At the r²SCAN+rVV10 level, the potassium thallium bismuth iodide K2TlBiI6 (space group R3, rhombohedral) shows an E_above_hull of 38 meV per atom, a cohesive energy per atom of 2.54 eV per atom, a mass density of 4.51 g/cm^3 and a formation energy E_f calculated with spin–orbit coupling (SOC) of -0.942 eV per atom.
At the r²SCAN+rVV10 level, the calcium scandium indium chloride CaScInCl6 (space group P-31c, trigonal) shows an E_above_hull of 21 meV per atom, a cohesive energy per atom of 4.14 eV per atom and a mass density of 2.60 g/cm^3.